Computed values

Formula, Symmetry, Theory, Néel temperature from linear-response theory [K]
bismuth osmium oxide BiOsO4, Pnna, "r2SCAN linear response, Monte Carlo", 404